{"compound": "Sr3CuPtO6", "space_group": "C2/c", "system": "at 300 K", "method": "r2SCAN", "frequency below which phonons contribute 50% of κ_L [cm-1]": 63, "frequency below which phonons contribute 90% of κ_L [cm-1]": 157}